First-principles data

NaAlSiO<sub>4</sub> [Cc, #9]; DFT (r2SCAN); E<sub>f</sub> -2.97 eV/atom; vs experiment: NaAlSiO4 (nepheline, P63): formation enthalpy = -2105.4 kJ/mol (298 K)
CoSi<sub>2</sub>O<sub>5</sub> [Cccm, #66]; r2SCAN+U; E<sub>f</sub> -2.63 eV/atom
Ca<sub>3</sub>BiCl<sub>3</sub> [Pm-3m, #221]; DFT-PBE; E<sub>f</sub> -1.81 eV/atom
BiSb (bismuth antimonide) [R-3m, #166]; DFT (r2SCAN); E<sub>f</sub> 0.01 eV/atom
BaMg<sub>2</sub>Sb<sub>2</sub> [P-3m1, #164]; SCAN (remark: doubtful: it includes the strain energy of another functional's geometry); E<sub>f</sub> -0.87 eV/atom
Hf<sub>2</sub>TaNiH<sub>4</sub> [P4/mmm, #123]; DFT (r2SCAN); E<sub>f</sub> -0.32 eV/atom
RbGaH<sub>2</sub> [Pnma, #62]; DFT (r2SCAN); E<sub>f</sub> -0.30 eV/atom
YCuS<sub>2</sub> [P3m1, #156]; DFT (r2SCAN); E<sub>f</sub> -1.60 eV/atom
KAuS<sub>2</sub> [P4/mbm, #127]; HSEsol; E<sub>f</sub> -0.62 eV/atom
W<sub>3</sub>Re [P4<sub>2</sub>/mmc, #131]; MACE-MPA-0 (machine-learned potential); E<sub>f</sub> 0.16 eV/atom
IrAgCu<sub>2</sub> [I-4m2, #119]; MACE-MPA-0 (machine-learned potential); E<sub>f</sub> 0.31 eV/atom
Li<sub>2</sub>RhP<sub>2</sub> [Cmce, #64]; DFT (r2SCAN); E<sub>f</sub> -0.83 eV/atom
LaTiTaO6 [P212121]; DFT (r2SCAN); E<sub>f</sub> -3.47 eV/atom
Sr<sub>2</sub>CoOsO<sub>6</sub> [P-1, #2]; r2SCAN+U; E<sub>f</sub> -2.18 eV/atom
KCr(CO<sub>3</sub>)<sub>2</sub> [R-3, #148]; DFT (r2SCAN); E<sub>f</sub> -1.87 eV/atom
LiAl(AsO<sub>4</sub>)F [P-1, #2]; DFT (r2SCAN); E<sub>f</sub> -2.46 eV/atom
Hf2IrI2 [#166]; r2SCAN+rVV10; E<sub>f</sub> -0.87 eV/atom
Ag2NiO2 [R-3m]; DFT-PBEsol; E<sub>f</sub> -0.45 eV/atom
KGaRu<sub>2</sub>O<sub>6</sub> [C2/m, #12]; r2SCAN+rVV10; E<sub>f</sub> -1.47 eV/atom
K<sub>4</sub>MgAs<sub>2</sub> [P-4m2, #115]; DFT-PBE; E<sub>f</sub> -0.20 eV/atom
hexagonal hafnium diboride; DFT (r2SCAN) (remark: doubtful: it includes the strain energy of another functional's geometry); E<sub>f</sub> -1.08 eV/atom; vs experiment: formation enthalpy = -326.4 kJ/mol
InHTe [P2<sub>1</sub>3, #198]; DFT (r2SCAN); E<sub>f</sub> -0.16 eV/atom
CuBe<sub>2</sub>BS<sub>4</sub> [Pmn2<sub>1</sub>, #31]; DFT (r2SCAN); E<sub>f</sub> -0.83 eV/atom
TiWN [P3m1]; DFT-PBEsol; E<sub>f</sub> -0.91 eV/atom